Within PBEsol, HfPdCo [I4mm] is found to have an elastic stiffness constant C12 of 167.6 GPa, an elastic stiffness constant C13 of 138.9 GPa, an elastic stiffness constant C33 of 253.7 GPa, an elastic stiffness constant C44 of 58.79 GPa, a largest local magnetic moment (spin contribution) of 0.988 μ_B and a VRH Poisson's ratio of 0.374.
Co2AgAl [P3m1, No. 156] was studied in PBEsol, where its elastic stiffness constant C12 equals 139.9 GPa, its elastic stiffness constant C13 equals 94.42 GPa, its elastic stiffness constant C33 equals 266.4 GPa, its elastic stiffness constant C44 equals 57.92 GPa, its largest local magnetic moment (spin contribution) equals 1.831 μ_B and its VRH Poisson's ratio equals 0.335.